DFT results

Calculations on Ba2SmInSe5 (space group Cmc21) with GGA-PBEsol yield a unit cell volume of 1055 Å³ and a number of formula units Z of 4.

Calculations on LiPt4Sc5 (space group P4/mmm, #123) with GGA-PBEsol yield a unit cell volume (10 atoms) of 177.8 Å³ and a volume per atom of 17.78 Å³.

Calculations on Sr2ZrTiO6 (space group Fm-3m) with PBEsol+U yield a unit cell volume of 516.5 Å³ and a number of formula units Z of 4.

With r²SCAN, we obtain for CrMoSi (space group Pnma, #62) a unit cell volume (Z = 4) of 163.8 Å³.

Calculations on Hf4B2GeZn (space group P-6m2) with r²SCAN+SOC yield a unit cell volume of 136.6 Å³, a number of formula units Z of 1 and a volume per atom of 17.08 Å³.

With vdW-DF-cx, we obtain for TlKTe2 (space group I4/mcm, #140) a unit cell volume of 546.8 Å³, a number of atoms in the cell of 16 and a volume per atom of 34.18 Å³.

With r²SCAN+rVV10, we obtain for K3PrAc2Se6 (space group C2/m) a unit cell volume (24 atoms) of 791.8 Å³.

Calculations on Cu3Si (tricopper silicide) (space group I4/mmm, #139) with vdW-DF-cx yield a unit cell volume (Z = 2) of 92.25 Å³.

With r²SCAN, we obtain for V4SiN3 (space group Cmcm) a unit cell volume (Z = 4) of 324.5 Å³.

Calculations on Co3Ta (space group I4/mmm, #139) with SevenNet-0 (machine-learned potential) yield a unit cell volume (8 atoms) of 96.52 Å³.

Calculations on CuAlS2 (space group P42/m) with WC (remark: doubtful: it relaxed to a cell whose proportions differ from the given one's by over 8%) yield a unit cell volume (8 atoms) of 171.0 Å³.

Calculations on Al8Cr (space group I4/mmm, #139) with GGA-PBEsol yield a unit cell volume of 278.1 Å³ and a number of formula units Z of 2.